Simulation summary

| Crystal | Symmetry | Theory | Result |
|---|---|---|---|
| tetragonal intermetallic TaRu$_{2}$Al | P4/mmm, No. 123 | DFT-PBE | volume of the conventional unit cell (Z = 1) 59.21 Å³ |
| YbZnPb | P63mc | DFT-r2SCAN | cell volume 144.3 Å³; number of atoms in the cell 6; volume per atom 24.05 Å³ |
| orthorhombic intermetallic Ag$_{3}$Cu$_{5}$ | Cmmm, No. 65 | DFT-PBEsol | unit-cell volume 215.6 Å³; number of formula units Z 2 |
| monoclinic Rb$_{2}$YBiSe$_{4}$ (rubidium yttrium bismuth selenide) | P2/m, No. 10 | r2SCAN+rVV10 | unit cell volume (Z = 1) 247.4 Å³; volume per atom 30.92 Å³ |
| tetragonal KF$_{4}$ (potassium fluoride) | P4/mbm, No. 127 | DFT-r2SCAN | conventional cell volume (Z = 4) 328.4 Å³ |
| tetragonal Lu$_{2}$CuS$_{4}$ (lutetium copper sulfide) | I4/mmm, No. 139 | MACE-MPA-0 (machine-learned potential) | unit cell volume (Z = 2) 275.2 Å³ |
| monoclinic C1 N2 Nb3 | C2/m, No. 12 | DFT-r2SCAN | conventional cell volume (24 atoms) 262.6 Å³; volume per atom 10.94 Å³ |
| monoclinic Ge1 Pb2 Se8 Si1 | C2/m, No. 12 | DFT-HSE06 | volume of the unit cell 614.6 Å³; number of formula units Z 2; volume per atom 25.61 Å³ |
| trigonal CaMg$_{2}$P$_{2}$ (calcium magnesium phosphide) | P-3m1, No. 164 | DFT-HSE06 | unit cell volume 107.8 Å³; number of formula units Z 1 |
| CuAgZnSiSe2Te2 | C2 | DFT-r2SCAN | cell volume V (16 atoms) 405.7 Å³ |
| Tl2CdSnSe4 | I-42m | vdW-DF-cx | cell volume V (16 atoms) 435.8 Å³; volume per atom 27.24 Å³ |
| trigonal LiOs$_{2}$O$_{6}$ (lithium osmium oxide) | P321, No. 150 | DFT-r2SCAN | unit cell volume (27 atoms) 265.9 Å³ |
| rhombohedral Al1 B1 N1 P1 | R3m, No. 160 | r2SCAN+D3(BJ) | unit-cell volume (hexagonal axes) 136.0 Å³; number of atoms in the cell 12; volume per atom 11.34 Å³ |
| cubic barium zirconate | - | DFT-PBE | cell volume (Z = 1) 75.43 Å³ |
| zinc-blende gallium nitride | F-43m, No. 216 | PET-OMAD-S (machine-learned potential) | unit cell volume (Z = 4) 91.08 Å³ |
| PtAu2 | P-3m1 | PET-OMAD-S (machine-learned potential) | cell volume V (3 atoms) 48.66 Å³ |